DFT results

Within DFT-PBEsol, orthorhombic AlAsInP [Pmm2] is found to have a unit-cell volume of 95.95 Å³ and a number of atoms in the cell of 4.
hexagonal BaRh6SrZn4 [P6/mmm] was studied in r²SCAN+SOC, where its volume of the conventional unit cell equals 213.0 Å³ and its number of formula units Z equals 1.
Within SCAN, Hg2Cd2S3Te [Cm] is found to have a unit-cell volume of 441.3 Å³ and a number of atoms in the cell of 16.
trigonal Ag5Al3Zn3 [P3m1] was studied in DFT-r2SCAN, where its volume of the conventional unit cell (Z = 1) equals 181.1 Å³ and its volume per atom equals 16.46 Å³.
orthorhombic AlSe4W [Cmmm] was studied in DFT-PBEsol, where its unit cell volume equals 261.9 Å³ and its number of atoms in the cell equals 12.
orthorhombic Cs2P4SiZn3 [C222] was studied in DFT-r2SCAN, where its unit cell volume (Z = 2) equals 477.8 Å³.
wurtzite BeTe was studied in DFT-r2SCAN, where its cell volume V equals 90.60 Å³ and its number of atoms in the cell equals 4.
Pt2Co3Ni2Al7 [P2/m] was studied in SevenNet-l3i5 (machine-learned potential), where its conventional cell volume (14 atoms) equals 177.1 Å³.
Within r²SCAN+D3(BJ), monoclinic SSe2Sn2Te [Pm] is found to have a cell volume (6 atoms) of 163.7 Å³.
orthorhombic FeGeNb [Pnma] was studied in DFT-r2SCAN, where its cell volume V equals 177.0 Å³ and its number of formula units Z equals 4.
Cs3Sb2I9 [P-3m1] was studied in DFT-PBEsol, where its cell volume V equals 621.9 Å³ and its number of formula units Z equals 1.
orthorhombic AgLi2Sb [Cmcm] was studied in r²SCAN+rVV10, where its cell volume (16 atoms) equals 326.4 Å³.
tetragonal As2Mg4O [I4/mmm] was studied in DFT-HSE06, where its volume of the conventional unit cell equals 230.4 Å³ and its number of formula units Z equals 2.
Within DFT (LDA), rhombohedral AgCoO2 [R-3m] is found to have a volume of the unit cell (hexagonal axes) of 120.4 Å³ and a number of formula units Z of 3.
Within DFT-r2SCAN, monoclinic C2Sc2Ta [C2/c] is found to have a volume of the unit cell (Z = 4) of 291.3 Å³.
cubic GaP [Pa-3] was studied in GFN1-xTB (tight binding), where its cell volume V (Z = 8) equals 335.4 Å³.
Within DFT-PBEsol, rhombohedral Cl3GeNa [R3c] is found to have a unit cell volume (hexagonal axes, 30 atoms) of 814.7 Å³.
NaCl-type SrTe was studied in DFT-r2SCAN, where its unit cell volume (Z = 4) equals 301.7 Å³.
trigonal As5Te4 [P-3m1] was studied in vdW-DF-cx, where its unit cell volume (Z = 1) equals 225.2 Å³.
hexagonal AlGaSe2 [P-6m2] was studied in r²SCAN+rVV10, where its volume of the unit cell equals 198.1 Å³ and its number of formula units Z equals 2.
Within DFT-r2SCAN, TbFeAl [Amm2] is found to have a cell volume V of 444.0 Å³, a number of formula units Z of 8 and a volume per atom of 18.50 Å³.
tetragonal S4Sc [P4/mcc] was studied in WC, where its volume of the unit cell equals 192.1 Å³ and its number of formula units Z equals 2.
monoclinic O2Si [P2_1] was studied in DFT-r2SCAN, where its unit cell volume (Z = 4) equals 156.0 Å³.
Within r²SCAN+U, SrCrF4 [I4/mcm] is found to have a cell volume of 351.8 Å³, a number of atoms in the cell of 24 and a volume per atom of 14.66 Å³.
ZrSi [Cmcm] was studied in MACE-MPA-0 (machine-learned potential) (remark: doubtful: it relaxed to a cell whose proportions differ from the given one's by over 8%), where its cell volume V (Z = 4) equals 160.4 Å³.
orthorhombic K3LiO10Ti4 [Cmcm] was studied in r²SCAN+rVV10, where its conventional cell volume (72 atoms) equals 945.4 Å³.
monoclinic Ge3Sn [P2/m] was studied in PET-OMat-S (machine-learned potential), where its unit-cell volume equals 216.9 Å³ and its number of formula units Z equals 2.
Within DFT-PBEsol, cubic perovskite O3PbSn [Pm-3m] is found to have a conventional cell volume of 67.91 Å³ and a number of formula units Z of 1.
Within DFT-r2SCAN, trigonal IKNiO6 [P312] is found to have a volume of the unit cell of 129.2 Å³ and a number of formula units Z of 1.
monoclinic MgSnTe4Tl2 [P2/m] was studied in r²SCAN+rVV10, where its unit cell volume (8 atoms) equals 248.6 Å³ and its volume per atom equals 31.08 Å³.
Within r²SCAN+rVV10, orthorhombic Ag2SnTe4Tl2 [Fmm2] is found to have a conventional cell volume of 1104 Å³ and a number of atoms in the cell of 36.
Within r²SCAN+rVV10, rhombohedral GaO6SbSr2 [R-3] is found to have a cell volume V (hexagonal axes, Z = 3) of 363.0 Å³ and a volume per atom of 12.10 Å³.